Calculated properties

[r2SCAN+rVV10] S (P3_121): density of states effective mass for electrons = 1.7 m_0, effective density of states for electrons at T = 300 K = 5.6e+19 per cm³, energy of the next conduction band above the lowest one = 0.12 eV, mh* = 0.90 m_0, DOS effective mass m*_DOS (holes) = 2.2 m_0, NV (300 K) = 8.5e+19 per cm³
[DFT (r2SCAN)] H3 Li1 O6 Se2 (Pc): density of states effective mass for electrons = 2.7 m_0, effective density of states for electrons at T = 300 K = 1.1e+20 per cm³, energy of the next conduction band above the lowest one = 0.11 eV, mh* = 3.2 m_0, DOS effective mass m*_DOS (holes) = 3.1 m_0, NV (300 K) = 1.4e+20 per cm³
[DFT (r2SCAN)] 6H-perovskite Ba3NdRu2O9 (P6_3/mmc): density of states effective mass for electrons = 2.3 m_0, effective density of states for electrons at T = 300 K = 8.8e+19 per cm³, energy of the next same-spin conduction band above the lowest conduction band = 0.03 eV, mh* = 12 m_0, DOS effective mass m*_DOS (holes) = 11 m_0, NV (300 K) = 9.6e+20 per cm³
[r2SCAN+U] Co1 F7 Li4 (Imm2): density of states effective mass for electrons = 25 m_0, effective density of states for electrons at T = 300 K = 3.2e+21 per cm³, energy of the next same-spin conduction band above the lowest conduction band = 0.18 eV, mh* = 28 m_0, DOS effective mass m*_DOS (holes) = 14 m_0, NV (300 K) = 1.4e+21 per cm³
[r2SCAN+rVV10] S3 Y2 (C2/m): density of states effective mass for electrons = 0.70 m_0, effective density of states for electrons at T = 300 K = 1.5e+19 per cm³, energy of the next conduction band above the lowest one = 0.71 eV, mh* = 1.0 m_0, DOS effective mass m*_DOS (holes) = 1.3 m_0, NV (300 K) = 3.5e+19 per cm³
[DFT (r2SCAN)] Cs3 F7 Np1 (Cm): density of states effective mass for electrons = 38 m_0, effective density of states for electrons at T = 300 K = 5.9e+21 per cm³, energy of the next same-spin conduction band above the lowest conduction band = 0.00 eV, DOS effective mass m*_DOS (holes) = 43 m_0, NV (300 K) = 7e+21 per cm³, ΔE to next VB (same spin) = 0.00 eV
[DFT (r2SCAN)] AgRhF5 (C2/c): density of states effective mass for electrons = 3.6 m_0, effective density of states for electrons at T = 300 K = 1.7e+20 per cm³, energy of the next same-spin conduction band above the lowest conduction band = 0.00 eV, separation between Ec↑ and Ec↓ = 0.81 eV, mh* = 1.3 m_0, DOS effective mass m*_DOS (holes) = 3.4 m_0
[r2SCAN+rVV10] Ag2 Ge1 Hg1 S1 Te3 (Cm): density of states effective mass for electrons = 0.16 m_0, effective density of states for electrons at T = 300 K = 1.6e+18 per cm³, energy of the next conduction band above the lowest one = 1.08 eV, mh* = 0.43 m_0, DOS effective mass m*_DOS (holes) = 0.72 m_0, NV (300 K) = 1.5e+19 per cm³
[DFT (r2SCAN)] Cu1 Na2 O2 (Immm): density of states effective mass for electrons = 1.3 m_0, effective density of states for electrons at T = 300 K = 3.8e+19 per cm³, energy of the next same-spin conduction band above the lowest conduction band = 0.14 eV, mh* = 9.2 m_0, DOS effective mass m*_DOS (holes) = 11 m_0, NV (300 K) = 9.6e+20 per cm³
[r2SCAN+U] Sr7CaMnTi7O24 (R3m): density of states effective mass for electrons = 4.7 m_0, effective density of states for electrons at T = 300 K = 2.5e+20 per cm³, energy of the next same-spin conduction band above the lowest conduction band = 0.00 eV, mh* = 1.9 m_0, DOS effective mass m*_DOS (holes) = 5.3 m_0, NV (300 K) = 3.1e+20 per cm³
[DFT (r2SCAN)] Ho3 Li4 S8 Tm1 (R-3m): density of states effective mass for electrons = 0.94 m_0, effective density of states for electrons at T = 300 K = 2.3e+19 per cm³, energy of the next conduction band above the lowest one = 0.01 eV, mh* = 0.96 m_0, DOS effective mass m*_DOS (holes) = 2.8 m_0, NV (300 K) = 1.2e+20 per cm³
[DFT (r2SCAN)] Ag1 Cs1 F6 Te1 (P1): density of states effective mass for electrons = 1.6 m_0, effective density of states for electrons at T = 300 K = 5.1e+19 per cm³, energy of the next conduction band above the lowest one = 1.19 eV, mh* = 13 m_0, DOS effective mass m*_DOS (holes) = 15 m_0, NV (300 K) = 1.5e+21 per cm³
[DFT (r2SCAN)] CsGdBeF6 (P21/m): density of states effective mass for electrons = 46 m_0, effective density of states for electrons at T = 300 K = 7.9e+21 per cm³, energy of the next same-spin conduction band above the lowest conduction band = 0.00 eV, separation between Ec↑ and Ec↓ = 1.55 eV, mh* = 46 m_0, DOS effective mass m*_DOS (holes) = 15 m_0
[r2SCAN+rVV10] Bi2 Cl9 K1 Rb2 (P321): density of states effective mass for electrons = 3.0 m_0, effective density of states for electrons at T = 300 K = 1.3e+20 per cm³, energy of the next conduction band above the lowest one = 0.00 eV, mh* = 1.5 m_0, DOS effective mass m*_DOS (holes) = 2.3 m_0, NV (300 K) = 8.6e+19 per cm³
[r2SCAN+rVV10] BiAsTe3 (P21/m): density of states effective mass for electrons = 0.97 m_0, effective density of states for electrons at T = 300 K = 2.4e+19 per cm³, energy of the next conduction band above the lowest one = 0.27 eV, mh* = 0.54 m_0, DOS effective mass m*_DOS (holes) = 1.9 m_0, NV (300 K) = 6.7e+19 per cm³
[r2SCAN+U+rVV10] Cl6 Cs2 Ti1 Tl1 (P-1): density of states effective mass for electrons = 3.0 m_0, effective density of states for electrons at T = 300 K = 1.3e+20 per cm³, energy of the next same-spin conduction band above the lowest conduction band = 0.05 eV, separation between Ec↑ and Ec↓ = 0.64 eV, mh* = 9.3 m_0, DOS effective mass m*_DOS (holes) = 3.9 m_0
[r2SCAN+rVV10] B2 Hf1 O6 Tl2 (R-3m): density of states effective mass for electrons = 5.5 m_0, effective density of states for electrons at T = 300 K = 3.2e+20 per cm³, energy of the next conduction band above the lowest one = 0.49 eV, mh* = 2.2 m_0, DOS effective mass m*_DOS (holes) = 4.2 m_0, NV (300 K) = 2.2e+20 per cm³
[DFT (r2SCAN)] Sc(BH4)3 (Fm-3c): density of states effective mass for electrons = 6.3 m_0, effective density of states for electrons at T = 300 K = 4e+20 per cm³, energy of the next conduction band above the lowest one = 0.00 eV, mh* = 1.4 m_0, DOS effective mass m*_DOS (holes) = 2.9 m_0, NV (300 K) = 1.3e+20 per cm³
[r2SCAN+rVV10] Er1 K3 Sm2 Te6 (C2/m): density of states effective mass for electrons = 1.3 m_0, effective density of states for electrons at T = 300 K = 3.9e+19 per cm³, energy of the next conduction band above the lowest one = 0.22 eV, mh* = 0.52 m_0, DOS effective mass m*_DOS (holes) = 0.99 m_0, NV (300 K) = 2.5e+19 per cm³
[DFT (r2SCAN)] K2UO2F4 (C2/m): density of states effective mass for electrons = 35 m_0, effective density of states for electrons at T = 300 K = 5.2e+21 per cm³, energy of the next conduction band above the lowest one = 0.28 eV, DOS effective mass m*_DOS (holes) = 36 m_0, NV (300 K) = 5.4e+21 per cm³, splitting of the top two valence bands = 0.72 eV
[DFT (r2SCAN)] F1 O4 Rh1 S1 (P-1): density of states effective mass for electrons = 5.7 m_0, effective density of states for electrons at T = 300 K = 3.4e+20 per cm³, energy of the next conduction band above the lowest one = 0.17 eV, mh* = 4.2 m_0, DOS effective mass m*_DOS (holes) = 6.5 m_0, NV (300 K) = 4.1e+20 per cm³
[DFT (r2SCAN)] Ba1 O8 S2 Sn1 (P-3): density of states effective mass for electrons = 6.0 m_0, effective density of states for electrons at T = 300 K = 3.7e+20 per cm³, energy of the next conduction band above the lowest one = 0.56 eV, mh* = 5.5 m_0, DOS effective mass m*_DOS (holes) = 7.6 m_0, NV (300 K) = 5.2e+20 per cm³
[r2SCAN+rVV10] C10H14O5 (P-1): density of states effective mass for electrons = 4.9 m_0, effective density of states for electrons at T = 300 K = 2.8e+20 per cm³, energy of the next conduction band above the lowest one = 0.10 eV, mh* = 3.7 m_0, DOS effective mass m*_DOS (holes) = 4.5 m_0, NV (300 K) = 2.4e+20 per cm³
[DFT (r2SCAN)] Cl2 K5 O4 Ta1 (Amm2): density of states effective mass for electrons = 0.56 m_0, effective density of states for electrons at T = 300 K = 1e+19 per cm³, energy of the next conduction band above the lowest one = 1.59 eV, mh* = 4.9 m_0, DOS effective mass m*_DOS (holes) = 8.8 m_0, NV (300 K) = 6.5e+20 per cm³
[DFT (r2SCAN)] F1 N2 Rb2 (C2/m): density of states effective mass for electrons = 4.2 m_0, effective density of states for electrons at T = 300 K = 2.1e+20 per cm³, energy of the next same-spin conduction band above the lowest conduction band = 0.28 eV, mh* = 1.6 m_0, DOS effective mass m*_DOS (holes) = 5.7 m_0, NV (300 K) = 3.4e+20 per cm³
[DFT (r2SCAN)] H1 O7 P2 Tl1 (P2_1/c): density of states effective mass for electrons = 0.56 m_0, effective density of states for electrons at T = 300 K = 1e+19 per cm³, energy of the next conduction band above the lowest one = 1.12 eV, mh* = 8.3 m_0, DOS effective mass m*_DOS (holes) = 14 m_0, NV (300 K) = 1.4e+21 per cm³
[DFT (r2SCAN)] BaPbSn (P3m1): density of states effective mass for electrons = 0.76 m_0, effective density of states for electrons at T = 300 K = 1.7e+19 per cm³, energy of the next conduction band above the lowest one = 0.48 eV, mh* = 0.10 m_0, DOS effective mass m*_DOS (holes) = 0.71 m_0, NV (300 K) = 1.5e+19 per cm³
[DFT (r2SCAN)] Cr5 Ga1 (Cmmm): density of states effective mass for electrons = 1.3 m_0, effective density of states for electrons at T = 300 K = 3.6e+19 per cm³, energy of the next same-spin conduction band above the lowest conduction band = 0.26 eV, mh* = 1.0 m_0, DOS effective mass m*_DOS (holes) = 2.1 m_0, NV (300 K) = 7.9e+19 per cm³
[r2SCAN+U] Co1 O8 P2 Sr1 (C2/m): density of states effective mass for electrons = 7.3 m_0, effective density of states for electrons at T = 300 K = 4.9e+20 per cm³, energy of the next same-spin conduction band above the lowest conduction band = 0.62 eV, mh* = 2.1 m_0, DOS effective mass m*_DOS (holes) = 2.8 m_0, NV (300 K) = 1.2e+20 per cm³
[r2SCAN+rVV10] Hg1 Li1 Rb1 Se2 (I-4m2): density of states effective mass for electrons = 0.17 m_0, effective density of states for electrons at T = 300 K = 1.7e+18 per cm³, energy of the next conduction band above the lowest one = 2.47 eV, mh* = 0.62 m_0, DOS effective mass m*_DOS (holes) = 1.0 m_0, NV (300 K) = 2.5e+19 per cm³
[r2SCAN+rVV10] C17H19ClO (P-1): density of states effective mass for electrons = 7.3 m_0, effective density of states for electrons at T = 300 K = 4.9e+20 per cm³, energy of the next conduction band above the lowest one = 0.01 eV, mh* = 8.9 m_0, DOS effective mass m*_DOS (holes) = 7.7 m_0, NV (300 K) = 5.4e+20 per cm³
[DFT (r2SCAN)] PbHBrF2 (P21/m): density of states effective mass for electrons = 1.1 m_0, effective density of states for electrons at T = 300 K = 2.9e+19 per cm³, energy of the next conduction band above the lowest one = 0.80 eV, mh* = 0.85 m_0, DOS effective mass m*_DOS (holes) = 8.8 m_0, NV (300 K) = 6.5e+20 per cm³